First-principles data

At the the RPA on a reaction (on r2SCAN's orbitals, with some energies from r2SCAN) level, Zr2Ir3Pt3 in P63/mmc (reaction: uptake_N2) (remark: from its rivals) shows an energy given off on taking up N2 by the RPA of 0.96 eV per molecule.
At the the RPA on a reaction (on r2SCAN's orbitals) level, Li2Au5Al in Pbam shows an energy given off on taking up N2 by the RPA of 4.67 eV per molecule.